Computed values

We ran PET-OMat-S+D3(BJ) (machine-learned potential) on HgMg3S2Se2 in P1 and found that its unit-cell volume (8 atoms) is 198.6 Å³.
We ran r2SCAN on CuNi2O4 in Cmmm and found that its unit cell volume is 134.1 Å³ and its number of atoms in the cell is 14.
We ran r2SCAN+U on TiVO4 in Cmmm and found that its conventional cell volume (24 atoms) is 243.8 Å³.
We ran SevenNet-l3i5 (machine-learned potential) on CoCuIn2 in P4/mmm (remark: not the ground state; doubtful: it relaxed to a cell whose proportions differ from the given one's by over 8%) and found that its cell volume V is 66.01 Å³ and its number of formula units Z is 1.
When hexagonal gallium monophosphide is calculated with MS2, the unit cell volume (Z = 2) is 82.88 Å³.
When Cd2GaIn3O8 in R-3m is calculated with PBEsol, the unit cell volume (hexagonal axes) is 558.7 Å³ and the number of formula units Z is 3.
We ran PBEsol on InLiS in C2/m and found that its unit cell volume (24 atoms) is 590.2 Å³.
When Ti4AlC3 in P63/mmc is calculated with r2SCAN, the conventional cell volume is 192.8 Å³, the number of formula units Z is 2 and the volume per atom is 12.05 Å³.
We ran PET-OMAD-S (machine-learned potential) on LiCu2Al in Fm-3m and found that its volume of the unit cell is 196.7 Å³ and its number of atoms in the cell is 16.
We ran MACE-MPA-0 (machine-learned potential) on ordered Al0.5Ga0.5N in P4/mmm and found that its volume of the unit cell (4 atoms) is 36.35 Å³.
We ran HSE06 on Zn4SSe2Te in R3m and found that its conventional cell volume (hexagonal axes) is 569.7 Å³ and its number of formula units Z is 3.
We ran r2SCAN on CsBiO2 in C2/c and found that its unit cell volume is 393.1 Å³ and its number of formula units Z is 4.
We ran PBEsol on Ba2ClF3 in Pn-3m and found that its unit-cell volume is 275.7 Å³ and its number of formula units Z is 2.
When ZnRuO4 in P2/c is calculated with r2SCAN, the cell volume (12 atoms) is 127.4 Å³.
We ran LAK on vanadium aluminium carbide MAX phase in P63/mmc and found that its unit cell volume is 96.16 Å³, its number of atoms in the cell is 8 and its volume per atom is 12.02 Å³.
When Bi4Sb2Se4Te5 in Cm is calculated with rVV10, the unit cell volume is 987.6 Å³, the number of atoms in the cell is 30 and the volume per atom is 32.92 Å³.
When Al4SbPS3 in P-6m2 is calculated with PBEsol, the cell volume V (9 atoms) is 184.4 Å³ and the volume per atom is 20.49 Å³.
When TaAg2 in P6422 is calculated with r2SCAN, the unit-cell volume (9 atoms) is 156.9 Å³.
When Ba4Pt5Si3 in R3 is calculated with PBE, the unit cell volume (hexagonal axes) is 931.0 Å³, the number of formula units Z is 3 and the volume per atom is 25.86 Å³.
When HfZrTi2O8 in Cmm2 is calculated with AM05, the unit cell volume is 274.9 Å³ and the number of formula units Z is 2.
We ran Tersoff (force field) on ordered Ge0.25Si0.75 in C2/m and found that its unit-cell volume is 330.2 Å³, its number of atoms in the cell is 16 and its volume per atom is 20.64 Å³.
We ran optB88-vdW on ordered Ga0.8Al0.2P in I-4m2 and found that its cell volume V is 419.9 Å³ and its number of atoms in the cell is 20.
When La2MgGeO6 in P21/c is calculated with PBEsol, the cell volume is 233.4 Å³, the number of formula units Z is 2 and the volume per atom is 11.67 Å³.
We ran PBEsol on wurtzite mercury(II) telluride in P63mc and found that its unit cell volume (Z = 2) is 139.0 Å³.